Simulation summary

r²SCAN run on Nb3PTe3 (P63/m) finished: field gradient Vzz (Te) = -15.4 ×10²¹ V/m², field gradient's asymmetry (Te) = 0.17
r²SCAN run on Sr2Fe2Ge2C (C2/m) finished: field gradient Vzz (Sr) = -1.59 ×10²¹ V/m², field gradient's asymmetry (Sr) = 0.70, quadrupole coupling size (Sr) = 11.7 MHz, highest NQR line (Sr) = 1.87 MHz, field gradient Vzz (Fe) = -5.34 ×10²¹ V/m², field gradient's asymmetry (Fe) = 0.28
r²SCAN run on Bi5Zr2O12 (C2/m) finished: field gradient Vzz (Zr) = 6.63 ×10²¹ V/m², field gradient's asymmetry (Zr) = 0.32, quadrupole coupling size (Zr) = 28.2 MHz, highest NQR line (Zr) = 8.30 MHz
r²SCAN run on Y2Ni4ZnGa3 (P-4m2) finished: field gradient Vzz (Y) = 3.33 ×10²¹ V/m², field gradient's asymmetry (Y) = 0.10, field gradient Vzz (Zn) = -2.32 ×10²¹ V/m², field gradient's asymmetry (Zn) = 0.00, quadrupole coupling size (Zn) = 6.84 MHz, highest NQR line (Zn) = 2.05 MHz